First-principles data

At the r2SCAN level, FeNi3Pd6 [P21/m] shows a number of 3d electrons per iron atom in filled states of 6.4, an occupied Fe 3d band center relative to the Fermi level of -3.87 eV, a number of 3d electrons per nickel atom in filled states of 8.7, an occupied Ni 3d band center relative to the Fermi level of -2.05 eV, a number of 4d electrons per palladium atom in filled states of 9.3 and an occupied Pd 4d band center relative to the Fermi level of -3.13 eV.
According to r2SCAN+rVV10 shifted to the HSE06 gap, Li2Se4SrTh [P2/m] has a computed offset of the absorption onset above the band gap of 0.78 eV, a direct absorption edge (α = 10 μm⁻¹) of 3.45 eV, a coefficient of direct absorption for 589 nm light of 0.00 per μm and a photovoltaic efficiency limit of a 0.5 μm film from direct optical transitions of 4.4 %.
According to LDA, ordered KBa0.5Sr0.5Sb [P-4m2] has a directional harmonic mean hole mass ⟨1/m_h*⟩⁻¹ of 0.999 mₑ.
According to r2SCAN+rVV10, AuBaCeSe2Te [Cmcm] has a spontaneous magnetization of 0.064 T.
According to r2SCAN, Cu2MnSb [P4/mmm] has a density of states at the Fermi level with spin-orbit coupling of 0.42 per eV per atom.
At the r2SCAN level, LaIrCoO6 [P312] (remark: doubtful: the average over energy may be far from the value at the Fermi level itself, and can even change the other way) shows a DOS within ~0.4 eV of E_F of 0.350 states/eV per atom.
According to r2SCAN, BaCa2YPd [P4/mmm] has an energy above the convex hull of 91 meV/atom, an E_coh of 3.16 eV atom⁻¹ and a crystallographic density D_x of 3.65 g/cm^3.
According to r2SCAN with HSE06 band edges, Li incorporated on the Ca sublattice in CaO21P6Ta2 [C2/m] (in the growth that favours it most) (remark: further charges may be stable) has a formation energy with the Fermi level at midgap of 1.23 eV.
At the r2SCAN+rVV10 level, P6/mmm NbAu2(11-20) on P63/mmc Hf3Al3C5(0001) shows a work of separation (WoS) of 3.63 J m⁻², a minimum distance across the interface d_min of 2.43 Å and a contact potential difference (CPD) of 1.67 eV.
According to optB88-vdW, AlAsBGaInN3 [P1] has a CBM effective mass of 0.23 mₑ.
At the r2SCAN with HSE06 band edges level, Te incorporated on the Br sublattice in Br3Cu3P4S3 [Pnma] (site 8d at 0.2 0.05 0.84) shows a ZPL (h⁺ capture at q = -1) of 1.41 eV, a relaxation energy for hole capture in charge state -1 of 0.19 eV, a ⟨ħω⟩ (h⁺ capture, initial q = -1) of 28 meV, a lower limit on the Huang–Rhys factor for hole capture by a center of charge -1 of 6.7, a classical barrier for nonradiative hole capture in charge state -1 of 1.96 eV and a peak emission energy E_em for hole capture at charge -1 (if radiative) of 1.22 eV.
At the r2SCAN level, Au2Ga3Y3 [Cmcm] shows an ε_2^inter(0.5 eV) of 49, an ε_2^inter(0.75 eV) of 49, an ε_2^inter(1 eV) of 33, an ε_2^inter(1.25 eV) of 32, an ε_2^inter(1.5 eV) of 23 and an ε_2^inter(2 eV) of 13.
According to r2SCAN, NdCu2Si2 [I4/mmm] has a σ_abs/V for a small spherical nanoparticle in water at λ = 400–700 nm of 15 μm²/μm³ and a σ_abs/V for a small spherical nanoparticle in water at λ = 700–1350 nm of 6.7 μm²/μm³.
At the PBEsol level, As2In4NP [P3m1] (remark: without LO-TO splitting) shows an ω_max(Γ) of 495 cm⁻¹.
At the SCAN level, a neutral Rh antisite on the Hf site in HfInRhRu [F-43m] (32-atom cell, from the pure elements) (remark: doubtful: it includes the strain energy of another functional's geometry) shows a formation energy of 3.61 eV.
At the HSE06+SOC level, holes in CH4N3Rb [Pnma] shows a Seebeck coefficient α for a doping density of 1e+18/cm³ at 600 K of 707 uV/K, a Seebeck coefficient α for a doping density of 1e+19/cm³ at 600 K of 509 uV/K, a Seebeck coefficient α for a doping density of 1e+20/cm³ at 600 K of 312 uV/K and a Seebeck coefficient α for a doping density of 1e+21/cm³ at 600 K of 132 uV/K.
According to r2SCAN+rVV10, barium thiosilicate (Ba2SiS4) [P21/m] has a CBM effective mass of 1.00 mₑ.
According to r2SCAN, B2BaO5Zn [C2] (at 300 K) has a phonon thermal conductivity along the a axis of 4.3 W m⁻¹ K⁻¹, a phonon thermal conductivity along b of 2.6 W m⁻¹ K⁻¹ and a κ_L along c of 2.2 W m⁻¹ K⁻¹.
At the r2SCAN level, Cu8Si(101) [I4/mmm] (13.1 Å film) shows a mean distance to the closest neighbouring atom of 2.450 Å, a vertical distance between the film's topmost and bottommost nuclei of 11.73 Å and a minimum distance between any two atoms of 2.376 Å.
At the r2SCAN level, AgF6Fr2Ga [Fm-3m] shows a splitting of the top two valence bands of 0.00 eV.
According to SCAN, manganese (Mn) [R-3m] (at 10 GPa) has a DOS within ~0.2 eV of E_F of 1.208 states/eV per atom and a Fermi-surface average of v_F of 3.054 10⁵ m/s.
According to GFN1-xTB (tight binding), B2NP [I-42d] has a directional harmonic mean hole mass ⟨1/m_h*⟩⁻¹ of 1.415 mₑ, an arithmetic mean of the Voigt and Reuss shear moduli of 205.2 GPa, a VRH-averaged elastic modulus E of 480.5 GPa, an elastic stiffness c11 of 462.4 GPa and an elastic stiffness c12 of 133.1 GPa.
At the r2SCAN+U level, F4OV2 [C2/c] (at 300 K) shows a frequency at 50% cumulative lattice thermal conductivity for 100 nm grains of 87 cm⁻¹ and a frequency at 90% cumulative lattice thermal conductivity for 100 nm grains of 259 cm⁻¹.
At the r2SCAN level, amorphous MgAl2O4 (remark: a learned potential made the glass) shows a static dielectric constant of 8.49 and an electronic dielectric constant ε_∞ of 2.80.